First-principles data

Task: estimate the r2SCAN result for intermetallic Zr6Pt7Ga16 (Fm-3m).
Answer: theoretical energy band gap 0.00 eV

Q: What does HISS give for K2TeS3 (Cc)?
A: The theoretical energy band gap is 3.51 eV.